Simulation summary

At the r2SCAN meta-GGA level, CaCr7O12 (Im-3, cubic) (remark: another spin order may be lower) shows a net magnetic moment of 20.0 μB per formula unit.
According to r2SCAN meta-GGA, RbCuCrF6 (C2, monoclinic) has a net magnetic moment of 0.00 μB per formula unit.
At the r2SCAN+U level, K2Cu4O3 (I4/mmm) shows a net magnetic moment of 0.00 μB per formula unit.
At the r2SCAN meta-GGA level, TiNbP2 (P-3m1, trigonal) shows a net magnetic moment of 0.00 μB per formula unit.
At the DFT-LDA level, Mn5RuFe4 (P4/mmm, tetragonal) (remark: another spin order may be lower) shows a net magnetic moment of 14.54 μB per formula unit.
At the r2SCAN meta-GGA level, CoNi2Cu (P4/mmm, tetragonal) shows a net magnetic moment of 3.25 μB per formula unit.
At the HSE06 hybrid DFT level, GdS2 (P21/c, monoclinic) (remark: other calculations of this phase find no net moment) shows a net magnetic moment of 7.00 μB per formula unit.
According to r2SCAN meta-GGA, ErSeO3Cl (Pnma, orthorhombic) (remark: another spin order may be lower) has a net magnetic moment of 3.0 μB per formula unit.
At the r2SCAN+U level, monoclinic CuO (C2/c, monoclinic) shows a net magnetic moment of 0.00 μB per formula unit.
According to HSE06 hybrid DFT, B2C (P4/mbm, tetragonal) has a net magnetic moment of 0.00 μB per formula unit.
At the TASK level, Ba4NiSbO8 (Cmmm, orthorhombic) (remark: other calculations of this phase find no net moment) shows a net magnetic moment of 1.00 μB per formula unit.
According to r2SCAN meta-GGA, CrOCl (Pmmn, orthorhombic) (remark: the magnetic order is undecided) has a net magnetic moment of 3.0 μB per formula unit.
At the BEEF-vdW level, Ru2VGe (Fm-3m, cubic) shows a net magnetic moment of 1.0 μB per formula unit.
At the PBEsol+SOC level, RbNdS2 (R-3m, rhombohedral) (remark: other calculations of this phase find no net moment) shows a net magnetic moment of 2.96 μB per formula unit.
According to DFT-LDA, Pb2ZrRuO6 (R3m, rhombohedral) (remark: another spin order may be lower) has a net magnetic moment of 1.99 μB per formula unit.
At the HSE06 hybrid DFT level, KBe4P3 (P4/mmm, tetragonal) shows a net magnetic moment of 0.00 μB per formula unit.